Calculations on C13H14AgBF4N2S2 [P-1, triclinic] with r2SCAN+rVV10 yield a nearest neighbours (C–H) of 1.08 Å, a nearest neighbours (C–N) of 1.34 Å, a nearest neighbours (B–F) of 1.40 Å, a nearest neighbours (C–S) of 1.74 Å and a nearest neighbours (Ag–N) of 2.15 Å.
Calculations on RbYPuCl6 [P-31c, trigonal] with r2SCAN+U yield a nearest neighbours (Y–Cl) of 2.65 Å, a nearest neighbours (Pu–Cl) of 2.87 Å and a nearest neighbours (Rb–Cl) of 3.31 Å.
Calculations on CsAgZrTe3 [P2_1/m, monoclinic] with r2SCAN+rVV10 yield a nearest neighbours (Ag–Te) of 2.79 Å, a nearest neighbours (Zr–Te) of 2.83 Å and a nearest neighbours (Cs–Te) of 3.74 Å.
With DFT-r2SCAN, we obtain for SrEuAu2P2 [P-3m1, trigonal] a nearest neighbours (Au–P) of 2.49 Å, a nearest neighbours (Eu–Au) of 3.22 Å and a nearest neighbours (Sr–P) of 3.29 Å.
Calculations on Ra2NpAmO6 [P-1, triclinic] with r2SCAN+U yield a nearest neighbours (Np–O) of 2.13 Å, a nearest neighbours (Am–O) of 2.25 Å and a nearest neighbours (Ra–O) of 2.85 Å.
Calculations on CsTaI6 [C2/c] with r2SCAN+rVV10 yield a nearest neighbours (Ta–I) of 2.75 Å and a nearest neighbours (Cs–I) of 4.01 Å.
With DFT-r2SCAN, we obtain for IrP3O9 [P-1, triclinic] a nearest neighbours (P–O) of 1.50 Å and a nearest neighbours (Ir–O) of 2.04 Å.
Calculations on Zr2CuGa3 [Cm, monoclinic] with DFT-r2SCAN yield a nearest neighbours (Cu–Ga) of 2.38 Å, a nearest neighbours (Ga–Ga) of 2.50 Å and a nearest neighbours (Zr–Ga) of 2.85 Å.
With DFT-r2SCAN, we obtain for ZrGe2O6 [C2/c] a nearest neighbours (Ge–O) of 1.73 Å and a nearest neighbours (Zr–O) of 1.97 Å.
With DFT-r2SCAN, we obtain for MgVN2 [P2/c] a nearest neighbours (V–N) of 1.88 Å and a nearest neighbours (Mg–N) of 2.16 Å.
With DFT-r2SCAN, we obtain for K5TaO5 [C2/c, monoclinic] a nearest neighbours (Ta–O) of 1.92 Å and a nearest neighbours (K–O) of 2.55 Å.
Calculations on Mn14FeGa [Cmmm, orthorhombic] with DFT-r2SCAN yield a nearest neighbours (Mn–Fe) of 2.58 Å, a nearest neighbours (Mn–Mn) of 2.60 Å and a nearest neighbours (Mn–Ga) of 2.61 Å.
With DFT-r2SCAN, we obtain for ScMgNiRh [P4mm, tetragonal] a nearest neighbours (Mg–Ni) of 2.68 Å, a nearest neighbours (Mg–Rh) of 2.71 Å and a nearest neighbours (Sc–Ni) of 2.71 Å.
Calculations on KLi6IrO6 [R-3m, rhombohedral] with DFT-r2SCAN yield a nearest neighbours (Li–O) of 1.92 Å, a nearest neighbours (Ir–O) of 2.00 Å and a nearest neighbours (K–Li) of 2.94 Å.
Calculations on AgAlSiS4 [I-4, tetragonal] with DFT-r2SCAN yield a nearest neighbours (Si–S) of 2.13 Å, a nearest neighbours (Al–S) of 2.27 Å and a nearest neighbours (Ag–S) of 2.55 Å.
With DFT-r2SCAN, we obtain for Y2Ag3Ga [Pmm2, orthorhombic] a nearest neighbours (Ag–Ga) of 2.62 Å, a nearest neighbours (Ag–Ag) of 2.73 Å and a nearest neighbours (Y–Ag) of 3.14 Å.